Simulation summary

According to MACE-MPA-0+D3(BJ) (machine-learned potential), Al3 Ga1 Mg4 S10 (#8) has a unit cell volume of 706.9 Å³ and a number of atoms in the cell of 36.
At the r²SCAN+rVV10 level, Au3 Bi2 K3 (#166) shows a cell volume (hexagonal axes, 24 atoms) of 720.7 Å³ and a volume per atom of 30.03 Å³.
According to r²SCAN, Na2 S3 Sb2 Se1 (#166) has a volume of the conventional unit cell (hexagonal axes) of 1128 Å³ and a number of atoms in the cell of 48.
At the r²SCAN+D4 level, ZrTe4Cl4 (Cm) shows a unit cell volume of 558.4 Å³ and a number of formula units Z of 2.
According to PBEsol, Ag1 Al2 Sb1 Sn2 (#187) has a unit-cell volume of 132.0 Å³ and a number of atoms in the cell of 6.
According to LDA, Cd1 Hg3 Mg1 S5 (#44) has a volume of the conventional unit cell (20 atoms) of 480.7 Å³ and a volume per atom of 24.04 Å³.
At the r²SCAN level, Cd1 Se4 Zn3 (#215) shows a volume of the unit cell of 193.4 Å³ and a number of formula units Z of 1.
At the r²SCAN level, Cu1 K1 La2 Mo4 O16 (#1) shows a cell volume (Z = 1) of 343.9 Å³.
At the MACE-MPA-0 (machine-learned potential) level, ScBa2TaO6 (Pmm2) shows a volume of the conventional unit cell (10 atoms) of 145.4 Å³.
At the r²SCAN+rVV10 level, Ag24 P7 Pt1 Te32 (#1) shows a unit cell volume (Z = 1) of 1836 Å³ and a volume per atom of 28.69 Å³.
According to r²SCAN, As1 In2 P1 (#31) has a unit cell volume of 216.6 Å³ and a number of formula units Z of 2.
According to PBE, Co2 Fe1 Pt3 (#47) has a unit cell volume (12 atoms) of 164.0 Å³.